Calculated properties

DFT (PBEsol) gives trigonal W$_{4}$V$_{2}$C$_{3}$N$_{3}$ (space group No. 156) a DOS near E$_{F}$ (about ±0.4 eV) of 0.306 states/eV per atom, a Hill shear modulus of 249.9 GPa, an E$_{VRH}$ of 613.4 GPa, a C$_{11}$ of 689.8 GPa, a C$_{12}$ of 203.1 GPa and a C$_{13}$ of 186.8 GPa.